DFT results

TiSnPtS₆ (P3m1) was studied in rVV10, where its arithmetic mean of the Voigt and Reuss shear moduli equals 25.36 GPa, its E_VRH equals 63.82 GPa, its second-order elastic constant C11 equals 142.5 GPa, its second-order elastic constant C12 equals 40.27 GPa and its second-order elastic constant C13 equals 19.68 GPa. Within r²SCAN, HgInPSe (R3m) is found to have an arithmetic mean of the Voigt and Reuss shear moduli of 23.43 GPa, an E_VRH of 62.00 GPa, a second-order elastic constant C11 of 92.04 GPa, a second-order elastic constant C12 of 38.64 GPa and a second-order elastic constant C13 of 38.44 GPa.